First-principles data

According to r2SCAN+rVV10, a 2D sheet of PtSSe (2L, parallel orientation, Se eclipsing Se) has a binding energy per unit area between the two layers of 0.324 J/m².

According to r2SCAN+D3(BJ), a 2D sheet of CuI (two monolayers stacked with a 180° twist, iodine above iodine) has a binding energy per unit area between the two layers of 0.182 J/m².

At the PBEsol level, a 2D sheet of GeBi2SeTe3 (180°-twisted bilayer with Se directly above non-interfacial Te) (remark: doubtful: it includes the strain energy of another functional's geometry) shows a binding energy per unit area between the two layers of 0.223 J/m².

According to PET-OMAD-S+D3(BJ) (machine-learned potential), a 2D sheet of CaCl2 (bilayer, 0° twist, Cl atop Ca) has a binding energy per unit area between the two layers of 0.263 J/m².

At the MACE-MPA-0 (machine-learned potential) level, a 2D sheet of Tl2O (bilayer, 0° twist, Tl atop O) shows a binding energy per unit area between the two layers of 0.053 J/m².

According to LDA, a 2D sheet of CdCl2 (bilayer, one layer rotated by 180°, Cl directly above Cd) has a binding energy per unit area between the two layers of 0.113 J/m².

At the r2SCAN+rVV10 level, a 2D sheet of BP (2L, parallel orientation, B eclipsing B) shows a binding energy per unit area between the two layers of 0.176 J/m².

According to PBE+D2, a sheet of BN (two layers, turned 180°, N over B) has a binding energy per unit area between the two layers of 0.416 J/m².

According to rev-vdW-DF2, a 2D sheet of PtS2 (2L, parallel orientation, S eclipsing S) has a binding energy per unit area between the two layers of 0.202 J/m².

At the LDA level, a 2D sheet of SnS2 (two monolayers stacked with a 180° twist, sulfur above sulfur) shows a binding energy per unit area between the two layers of 0.079 J/m².

According to MACE-MPA-0+D3(BJ) (machine-learned potential), a 2D sheet of PbI2 (bilayer, 0° twist, I atop Pb) has a binding energy per unit area between the two layers of 0.183 J/m².

At the rev-vdW-DF2 level, a sheet of GaS (two layers, parallel, S over S) shows a binding energy per unit area between the two layers of 0.165 J/m².

According to PET-MAD-S 1.6+D3(BJ) (machine-learned potential), a 2D sheet of BiSbSe2Te (bilayer, one layer rotated by 180°, Se directly above Sb) has a binding energy per unit area between the two layers of 0.336 J/m².

At the PBE+D3(BJ) level, a 2D sheet of GaInSe2 (bilayer, one layer rotated by 180°, Se directly above In) shows a binding energy per unit area between the two layers of 0.293 J/m².

According to PBE+D3(BJ), a 2D sheet of Bi2Se2Te (2L, parallel orientation, Se eclipsing Se) has a binding energy per unit area between the two layers of 0.215 J/m².

At the SevenNet-l3i5+D3(BJ) (machine-learned potential) level, a 2D sheet of Sb2SeTe2 (bilayer, one layer rotated by 180°, Te directly above Sb) shows a binding energy per unit area between the two layers of 0.370 J/m².

According to LDA, a 2D sheet of GaSe (bilayer, 0° twist, Se atop Ga) has a binding energy per unit area between the two layers of 0.145 J/m².

According to LDA, a 2D sheet of GeSe (two monolayers stacked with a 180° twist, germanium above germanium) has a binding energy per unit area between the two layers of 0.238 J/m².

According to PBE+D3(BJ), a 2D sheet of GaTlSeTe (two stacked monolayers, same orientation, tellurium over hollow sites) has a binding energy per unit area between the two layers of 0.337 J/m².

According to PBE+D3(BJ), a 2D sheet of LuLaGeI2 (bilayer, one layer rotated by 180°, I directly above Lu) has a binding energy per unit area between the two layers of 0.252 J/m².

At the PBE+D3(BJ) level, a 2D sheet of WSTe (bilayer, 180° twist, S above a hollow site) shows a binding energy per unit area between the two layers of 0.530 J/m².

According to PBE+D3(BJ), a sheet of BiSbSeTe2 (two layers, turned 180°, Te over Se) has a binding energy per unit area between the two layers of 0.230 J/m².

According to LDA, a 2D sheet of Zn2AsBr (two monolayers stacked with a 180° twist, bromine above bromine) has a binding energy per unit area between the two layers of 0.156 J/m².

According to PBE+D3, a sheet of Zn2PI (two layers, parallel, I over P) has a binding energy per unit area between the two layers of 0.213 J/m².